r2SCAN+rVV10 predicts that OsAl2 (I4/mmm) has a unit cell volume (6 atoms) of 82.38 Å³.

rVV10 predicts that TaTe<sub>5</sub> (Cmcm) has a volume of the unit cell (24 atoms) of 772.2 Å³.